Simulation summary

compound, symmetry, theory, remark, result
CuMg31O32, Pm-3m, r²SCAN, has imaginary modes, most negative phonon frequency -32 cm^-1; maximum phonon frequency 698 cm^-1; highest Γ-point LO phonon wavenumber 697 cm^-1
hexagonal AgBiCa, "P6₃/mmc, hexagonal", r2SCAN+rVV10, has imaginary modes, most negative phonon frequency -57 cm^-1
monoclinic F₆FeTi, "C2, monoclinic", r2SCAN+U, has imaginary modes, most negative phonon frequency -351 cm^-1; maximum phonon frequency 704 cm^-1; highest Γ-point LO phonon wavenumber 704 cm^-1
cubic SrHfO3, Pm-3m, r²SCAN, has imaginary modes, most negative phonon frequency -170 cm^-1; maximum phonon frequency 876 cm^-1; highest Γ-point LO phonon wavenumber 758 cm^-1